Simulation summary

ZrHfN2 in Pmmn
functional: PET-OMAD-S (machine-learned potential)
volume of the unit cell: 92.61 Å³
number of formula units Z: 2
volume per atom: 11.58 Å³

MgHfZrIn3 in I4/mmm
functional: OFR2
unit cell volume: 513.0 Å³
number of atoms in the cell: 24

Ti6C3N2 in C2/m
functional: optPBE-vdW
unit cell volume (22 atoms): 241.0 Å³

Ga5Sb4As in I-4m2
functional: rSCAN
cell volume: 553.5 Å³
number of formula units Z: 2
volume per atom: 27.67 Å³

Cs2HgBr4 in P21/c
functional: r2SCAN+rVV10
cell volume V: 1096 Å³
number of formula units Z: 4

Lu(SeO3)F in P21/m
functional: r2SCAN
unit cell volume: 191.5 Å³
number of formula units Z: 2

TaVW2 in Pmmm
functional: r2SCAN
cell volume: 63.10 Å³
number of formula units Z: 1

CoGa3 in P42/mnm
functional: r2SCAN
unit-cell volume: 244.5 Å³
number of atoms in the cell: 16